Calculated properties

Crystal & Space group & Theory & Result \\
\hline
Ba2MnMoO6 & R-3m & r2SCAN+U & nearest-neighbour bond length d(Mo–O) 1.92 Å; nearest-neighbour bond length d(Mn–O) 2.04 Å; nearest-neighbour bond length d(Ba–O) 2.83 Å \\
YCuAg2 & Cmcm & r²SCAN & nearest-neighbour bond length d(Cu–Ag) 2.65 Å; nearest-neighbour bond length d(Y–Cu) 2.84 Å \\
Sr2MgRh4Ge3 & P-4m2, no. 115 & r²SCAN & nearest-neighbour bond length d(Rh–Ge) 2.48 Å; nearest-neighbour bond length d(Mg–Rh) 2.57 Å; nearest-neighbour bond length d(Sr–Rh) 3.24 Å \\
RbAgPaTe3 & P21/m, no. 11 & r2SCAN+rVV10 & nearest-neighbour bond length d(Ag–Te) 2.85 Å; nearest-neighbour bond length d(Pa–Te) 3.01 Å; nearest-neighbour bond length d(Rb–Te) 3.64 Å \\
Ba3Sb2(PO4)4 & C2/c, no. 15 & r²SCAN & nearest-neighbour bond length d(P–O) 1.50 Å; nearest-neighbour bond length d(Sb–O) 2.04 Å; nearest-neighbour bond length d(Ba–O) 2.69 Å \\
Sc2PoS2 & Immm & r2SCAN+rVV10 & nearest-neighbour bond length d(Sc–S) 2.56 Å; nearest-neighbour bond length d(Sc–Po) 2.97 Å \\
Ba11Cd6Sb12 & C2/m, no. 12 & r2SCAN+rVV10 & nearest-neighbour bond length d(Cd–Sb) 2.82 Å; distance between nearest antimony atoms 2.82 Å; nearest-neighbour bond length d(Ba–Sb) 3.40 Å \\
ordered CaAs0.5P0.5 & R3m, no. 160 & r2SCAN+rVV10 & nearest-neighbour bond length d(As–P) 2.47 Å; nearest-neighbour bond length d(Ca–P) 2.82 Å; nearest-neighbour bond length d(Ca–As) 2.91 Å \\
Au & R-3m & r²SCAN & distance between nearest gold atoms 2.90 Å \\
Zr3Pd & Cmcm, no. 63 & r²SCAN & nearest-neighbour bond length d(Zr–Pd) 2.75 Å \\
Ti4Cu2Ga5 & P2/m & r²SCAN & distance between nearest copper atoms 2.41 Å; nearest-neighbour bond length d(Cu–Ga) 2.48 Å; distance between nearest gallium atoms 2.63 Å; nearest-neighbour bond length d(Ti–Cu) 2.70 Å \\
Tl2ZrSe3 & P21/m & r2SCAN+rVV10 & nearest-neighbour bond length d(Zr–Se) 2.59 Å; nearest-neighbour bond length d(Tl–Se) 3.08 Å \\
LaS & P63/mmc, no. 194 & r2SCAN+rVV10 & nearest-neighbour bond length d(La–S) 2.95 Å \\
CaAu4As2 & R-3m, no. 166 & r²SCAN & nearest-neighbour bond length d(Au–As) 2.62 Å; nearest-neighbour bond length d(Ca–As) 3.14 Å \\
La6AgTe8 & R-3, no. 148 & r2SCAN+rVV10 & nearest-neighbour bond length d(Ag–Te) 3.10 Å; nearest-neighbour bond length d(La–Te) 3.20 Å \\
K2Y2NpO6 & C2/m & r²SCAN & nearest-neighbour bond length d(Np–O) 2.22 Å; nearest-neighbour bond length d(Y–O) 2.26 Å; nearest-neighbour bond length d(K–O) 2.84 Å \\